Computed values

* AlAgSiTe4 (space group I-4): r2SCAN and r2SCAN+rVV10 no 2.947, index of refraction for c-polarized light 2.949
* LiNbWO6 (space group P-421m): r2SCAN no 2.313, index of refraction for c-polarized light 2.050
* In2Se2S (space group I4_1md): r2SCAN no 2.235, index of refraction for c-polarized light 2.188
* K2ReH9 (space group P-62m): r2SCAN no 1.641, index of refraction for c-polarized light 1.637
* Sr4GeTe5 (space group I4): r2SCAN and r2SCAN+rVV10 no 2.642, index of refraction for c-polarized light 2.504
* BaSr2MoN4 (space group Pmn21): r2SCAN refractive index for light polarized along the a axis 2.259, index of refraction for b-polarized light 2.213, index of refraction for c-polarized light 2.245
* Al5As3S3 (space group Pmm2): r2SCAN refractive index for light polarized along the a axis 2.496, index of refraction for b-polarized light 2.410, index of refraction for c-polarized light 2.471
* Ga2TeSe2 (space group Cc): r2SCAN and r2SCAN+rVV10 refractive index for light polarized at θ = 72° from z and φ = 0° from x 2.685, index of refraction for b-polarized light 2.695, refractive index for light polarized at θ = 18° from z and φ = 180° from x 2.780
* SrBaSi4O4N4 (space group P1): r2SCAN refractive index for light polarized at θ = 74° from z and φ = 161° from x 1.805, refractive index for light polarized at θ = 57° from z and φ = 60° from x 1.846, refractive index for light polarized at θ = 38° from z and φ = −87° from x 1.862
* C12H6N4O2Zn (space group Pc): r2SCAN refractive index for light polarized at θ = 41° from z and φ = 0° from x 1.505, refractive index for light polarized at θ = 49° from z and φ = 180° from x 1.842, index of refraction for b-polarized light 2.073
* La4Ba3O9 (space group R3): r2SCAN no 1.995, index of refraction for c-polarized light 1.983